Simulation summary

HfTi5N6 in C2/m
functional: r2SCAN meta-GGA
lightness in the CIE L*a*b* color space: 89
a* value: -7
b*: 50
CIELAB chroma C*: 50

LaRhPN in P4/nmm
functional: r2SCAN meta-GGA
lightness in the CIE L*a*b* color space: 60
a* value: 3
b*: -5
CIELAB chroma C*: 6

Ti3Mn3SiAs2 in P-62m
functional: r2SCAN meta-GGA
lightness in the CIE L*a*b* color space: 78
a* value: 4
b*: 7
CIELAB chroma C*: 8

VAs in P-6m2
functional: r2SCAN meta-GGA
lightness in the CIE L*a*b* color space: 78
a* value: -9
b*: 9
CIELAB chroma C*: 12

Y3NS2 in Immm
functional: r2SCAN meta-GGA
lightness in the CIE L*a*b* color space: 65
a* value: 15
b*: 45
CIELAB chroma C*: 48

Th2Al in I4/mcm
functional: r2SCAN meta-GGA
lightness in the CIE L*a*b* color space: 89
a* value: -1
b*: -1
CIELAB chroma C*: 2

Fe5Ga in Cmmm
functional: r2SCAN meta-GGA
lightness in the CIE L*a*b* color space: 78
a* value: 1
b*: 4
CIELAB chroma C*: 4

Hf4Rh3Zn in I4/mmm
functional: r2SCAN meta-GGA
lightness in the CIE L*a*b* color space: 73
a* value: 4
b*: 8
CIELAB chroma C*: 9

La6CSe5 in C2/m
functional: r²SCAN+rVV10
lightness in the CIE L*a*b* color space: 47
a* value: 2
b*: -3
CIELAB chroma C*: 3

Mg6Pd5Bi in Immm
functional: r2SCAN meta-GGA
lightness in the CIE L*a*b* color space: 86
a* value: -1
b*: 5
CIELAB chroma C*: 5

La2Pt4P3 in I-4m2
functional: r2SCAN meta-GGA
lightness in the CIE L*a*b* color space: 70
a* value: 4
b*: -4
CIELAB chroma C*: 5

CaYPt10 in Pmmm
functional: r2SCAN meta-GGA
lightness in the CIE L*a*b* color space: 84
a* value: 1
b*: 4
CIELAB chroma C*: 4

MgPd9Sn2 in P4/mmm
functional: r2SCAN meta-GGA
lightness in the CIE L*a*b* color space: 84
a* value: -1
b*: 2
CIELAB chroma C*: 2

ZrRh2 in C2/m
functional: r2SCAN meta-GGA
lightness in the CIE L*a*b* color space: 78
a* value: 1
b*: -1
CIELAB chroma C*: 1

CaMgPdAg in F-43m
functional: r2SCAN meta-GGA
lightness in the CIE L*a*b* color space: 93
a* value: -1
b*: 26
CIELAB chroma C*: 26

Ta3B2As in P63/mmc
functional: r2SCAN meta-GGA
lightness in the CIE L*a*b* color space: 76
a* value: 2
b*: 1
CIELAB chroma C*: 2

PtCu5 in C2/m
functional: r2SCAN meta-GGA
lightness in the CIE L*a*b* color space: 83
a* value: 1
b*: 5
CIELAB chroma C*: 5

YIr4Ge6 in I-42m
functional: r2SCAN meta-GGA
lightness in the CIE L*a*b* color space: 72
a* value: -3
b*: -2
CIELAB chroma C*: 3

MgZrPd2Zn2 in P-3m1
functional: r2SCAN meta-GGA
lightness in the CIE L*a*b* color space: 76
a* value: 3
b*: -1
CIELAB chroma C*: 3

Mo5Al in C2/m
functional: r2SCAN meta-GGA
lightness in the CIE L*a*b* color space: 82
a* value: 0.00
b*: 2
CIELAB chroma C*: 2

Ca2Ni2Si in C2/c
functional: r2SCAN meta-GGA
lightness in the CIE L*a*b* color space: 79
a* value: 1
b*: 6
CIELAB chroma C*: 6

U3Ni3Sn4 in I-43d
functional: r2SCAN meta-GGA
lightness in the CIE L*a*b* color space: 74
a* value: 2
b*: 3
CIELAB chroma C*: 4

CaScMg6 in P-6m2
functional: r2SCAN meta-GGA
lightness in the CIE L*a*b* color space: 84
a* value: 0.00
b*: -1
CIELAB chroma C*: 1

Mg4RhCu3 in P4/mmm
functional: r2SCAN meta-GGA
lightness in the CIE L*a*b* color space: 84
a* value: -1
b*: 0.00
CIELAB chroma C*: 1